Calculated properties

[r²SCAN] copper zinc oxide (Cu3ZnO4) in P-1, triclinic: cell volume (32 atoms) = 354.6 Å³
[HSE06+D3(BJ)] Bi2Sb2S3 in R-3m, rhombohedral: unit cell volume (hexagonal axes) = 540.8 Å³, number of atoms in the cell = 21
[r²SCAN] gallium aluminum antimonide (Ga4AlSb5) in Imm2, orthorhombic: cell volume = 580.0 Å³, number of formula units Z = 2
[r²SCAN] scandium bismuth antimonide (Sc2BiSb) in R-3m, rhombohedral: unit cell volume (hexagonal axes) = 315.4 Å³, number of formula units Z = 3, volume per atom = 26.28 Å³
[PBEsol+U] lead titanium oxide (PbTiO3) in Amm2, orthorhombic: volume of the conventional unit cell = 123.4 Å³, number of formula units Z = 2
[r2SCAN+rVV10] manganese nickel phosphide (MnNiP2) in Pmc21, orthorhombic: cell volume = 95.36 Å³, number of atoms in the cell = 8
[r²SCAN] La6Co2In intermetallic in Immm, orthorhombic: unit cell volume (36 atoms) = 1050 Å³
[PBE] CuMnS2 in R-3m (remark: not the ground state): unit cell volume (hexagonal axes, 12 atoms) = 186.2 Å³
[PBEsol] K2HgSiTe4 in I-42m, tetragonal: cell volume (Z = 2) = 512.6 Å³
[r2SCAN-L] zirconium nitride (Zr6N) in P-31m, trigonal: unit cell volume = 144.8 Å³, number of formula units Z = 1
[PET-OMAD-S (machine-learned potential)] BiInO3 in R3c: conventional cell volume (hexagonal axes, Z = 6) = 430.3 Å³, volume per atom = 14.34 Å³
[PBE] CrN in I4/mmm: cell volume V (4 atoms) = 35.36 Å³
[PBEsol] lithium indium tin oxide (LiInSn2O6) in R3, rhombohedral: unit cell volume (hexagonal axes, 30 atoms) = 359.4 Å³
[PET-MAD-S 1.6 (machine-learned potential)] inverse perovskite LiBaF3: unit-cell volume (5 atoms) = 63.15 Å³, volume per atom = 12.63 Å³
[rev-vdW-DF2] Sn4SSe2Te in Pm, monoclinic: cell volume V = 225.1 Å³, number of formula units Z = 1, volume per atom = 28.13 Å³
[SevenNet-0 (machine-learned potential)] potassium gallium fluoride (KGaF4) in I4/mcm, tetragonal: unit-cell volume (24 atoms) = 377.6 Å³